Within r²SCAN, Fe2Mn3Pd2 (#160) (with the lattice vectors of Mn3Fe2Co2) is found to have a mean distance to the nearest neighbour of 2.342 Å and a mean distance from the Pd site to its 12 nearest neighbours of 2.474 Å.
CeRuSn (#12) was studied in r²SCAN, where its plasma frequency equals 1.55 eV, its rms Fermi velocity equals 1.89 ×10⁵ m/s, its resistivity times mean free path equals 41.0 ×10⁻¹⁶ Ω m², its lowest plasma frequency equals 1.19 eV, its highest plasma frequency equals 1.81 eV and its resistivity times mean free path along best axis equals 32.1 ×10⁻¹⁶ Ω m².